DFT results

Cu$_4$TiSe$_4$ (I$\bar{4}$2m), hole transport; HSE06+SOC; S (600 K, doping 1e+18 cm⁻³) 720 μV K⁻¹; S (600 K, doping 1e+19 cm⁻³) 522 μV K⁻¹; S (600 K, doping 1e+20 cm⁻³) 331 μV K⁻¹; S (600 K, doping 1e+21 cm⁻³) 169 μV K⁻¹
SrTi$_2$O$_5$ (C2), electrons in the conduction band; r2SCAN+SOC; S (600 K, doping 1e+18 cm⁻³) -608 μV K⁻¹; S (600 K, doping 1e+19 cm⁻³) -411 μV K⁻¹; S (600 K, doping 1e+20 cm⁻³) -220 μV K⁻¹; S (600 K, doping 1e+21 cm⁻³) -74 μV K⁻¹
Ag$_6$SiO$_4$(SO$_4$) (I4$_1$/amd), electrons in the conduction band; r2SCAN+SOC (remark: The undoped crystal's own electrons and holes change the coefficient by 10 μV/K or more up to 10¹⁹ per cm³ at 300 K, up to 10²⁰ at 600 K and up to 10²⁰ at 900 K, and the second set's often at heavier doping and lower temperature too. Those values hang on the gap, and on giving electrons and holes the same relaxation time. r2SCAN usually makes a gap too narrow. HSE06 gives these bands a gap of 0.90 eV); S (600 K, doping 1e+18 cm⁻³) -79 μV K⁻¹; S (600 K, doping 1e+19 cm⁻³) -105 μV K⁻¹; S (600 K, doping 1e+20 cm⁻³) -142 μV K⁻¹; S (600 K, doping 1e+21 cm⁻³) -45 μV K⁻¹
La$_2$Sn$_2$O$_7$ pyrochlore, hole transport; HSE06+SOC; S (600 K, doping 1e+18 cm⁻³) 762 μV K⁻¹; S (600 K, doping 1e+19 cm⁻³) 564 μV K⁻¹; S (600 K, doping 1e+20 cm⁻³) 367 μV K⁻¹; S (600 K, doping 1e+21 cm⁻³) 175 μV K⁻¹
ErAgS$_2$ (I4$_1$md), electrons in the conduction band; r2SCAN+SOC; S (600 K, doping 1e+18 cm⁻³) -426 μV K⁻¹; S (600 K, doping 1e+19 cm⁻³) -234 μV K⁻¹; S (600 K, doping 1e+20 cm⁻³) -96 μV K⁻¹; S (600 K, doping 1e+21 cm⁻³) -93 μV K⁻¹
RhIn$_3$ (P4$_2$/mnm), electrons in the conduction band; HSE06+SOC; S (600 K, doping 1e+18 cm⁻³) -4 μV K⁻¹; S (600 K, doping 1e+19 cm⁻³) -4 μV K⁻¹; S (600 K, doping 1e+20 cm⁻³) -4 μV K⁻¹; S (600 K, doping 1e+21 cm⁻³) -4 μV K⁻¹
InBi (P4/nmm), hole transport; HSE06+SOC; S (600 K, doping 1e+18 cm⁻³) 44 μV K⁻¹; S (600 K, doping 1e+19 cm⁻³) 45 μV K⁻¹; S (600 K, doping 1e+20 cm⁻³) 50 μV K⁻¹; S (600 K, doping 1e+21 cm⁻³) 41 μV K⁻¹
Ag2In2Te3S (C2), electrons; r2SCAN+SOC (remark: The undoped crystal's own electrons and holes change the coefficient by 10 μV/K or more up to 10¹⁸ per cm³ at 900 K, and the second set's often at heavier doping and lower temperature too. Those values hang on the gap, and on giving electrons and holes the same relaxation time. r2SCAN usually makes a gap too narrow. HSE06 gives these bands a gap of 0.94 eV); S (600 K, doping 1e+18 cm⁻³) -277 μV K⁻¹; S (600 K, doping 1e+19 cm⁻³) -118 μV K⁻¹; S (600 K, doping 1e+20 cm⁻³) -45 μV K⁻¹
TeO2 (Fdd2), holes; HSE06+SOC; S (600 K, doping 1e+18 cm⁻³) 799 μV K⁻¹; S (600 K, doping 1e+19 cm⁻³) 600 μV K⁻¹; S (600 K, doping 1e+20 cm⁻³) 402 μV K⁻¹; S (600 K, doping 1e+21 cm⁻³) 206 μV K⁻¹
Na$_3$AgO$_2$ (Ibam), electrons in the conduction band; HSE06+SOC; S (600 K, doping 1e+18 cm⁻³) -530 μV K⁻¹; S (600 K, doping 1e+19 cm⁻³) -334 μV K⁻¹; S (600 K, doping 1e+20 cm⁻³) -152 μV K⁻¹
V$_2$Mo$_2$O$_{11}$ (R$\bar{3}$m), electrons in the conduction band; HSE06+SOC; S (600 K, doping 1e+18 cm⁻³) -659 μV K⁻¹; S (600 K, doping 1e+19 cm⁻³) -462 μV K⁻¹; S (600 K, doping 1e+20 cm⁻³) -276 μV K⁻¹; S (600 K, doping 1e+21 cm⁻³) -141 μV K⁻¹
ZnSnF4 (P-1), holes; r2SCAN+SOC; S (600 K, doping 1e+18 cm⁻³) 690 μV K⁻¹; S (600 K, doping 1e+19 cm⁻³) 492 μV K⁻¹; S (600 K, doping 1e+20 cm⁻³) 295 μV K⁻¹; S (600 K, doping 1e+21 cm⁻³) 111 μV K⁻¹
InB$_5$O$_8$(OH)$_2$ (C2), electrons in the conduction band; r2SCAN+SOC; S (600 K, doping 1e+18 cm⁻³) -617 μV K⁻¹; S (600 K, doping 1e+19 cm⁻³) -419 μV K⁻¹; S (600 K, doping 1e+20 cm⁻³) -228 μV K⁻¹; S (600 K, doping 1e+21 cm⁻³) -72 μV K⁻¹
ScAl(BO$_3$)$_2$ (R$\bar{3}$), hole transport; r2SCAN+SOC; S (600 K, doping 1e+18 cm⁻³) 823 μV K⁻¹; S (600 K, doping 1e+19 cm⁻³) 624 μV K⁻¹; S (600 K, doping 1e+20 cm⁻³) 428 μV K⁻¹; S (600 K, doping 1e+21 cm⁻³) 245 μV K⁻¹
cubic Ag2O (Pn-3m), holes; r2SCAN+SOC (remark: The undoped crystal's own electrons and holes change the coefficient by 10 μV/K or more up to 10¹⁹ per cm³ at 300 K, up to 10²⁰ at 600 K and up to 10²⁰ at 900 K, and the second set's often at heavier doping and lower temperature too. Those values, of which some even have their sign reversed, hang on the gap, and on giving electrons and holes the same relaxation time. r2SCAN usually makes a gap too narrow. HSE06 gives these bands a gap of 0.99 eV); S (600 K, doping 1e+18 cm⁻³) -65 μV K⁻¹; S (600 K, doping 1e+19 cm⁻³) 7 μV K⁻¹; S (600 K, doping 1e+20 cm⁻³) 203 μV K⁻¹; S (600 K, doping 1e+21 cm⁻³) 128 μV K⁻¹